According to r2SCAN, orthorhombic MgIr (Cmmm, no. 65) has an energy above the convex hull of 92 meV per atom, a cohesive energy per atom of 4.73 eV atom⁻¹, a DOS(EF) of 0.28 per eV per atom, a Sommerfeld parameter γ from the bare DOS at EF of 1.30 mJ/(mol K²), a volumetric mass density of 11.92 g/cc and an energy of formation including the spin-orbit interaction of -0.293 eV atom⁻¹.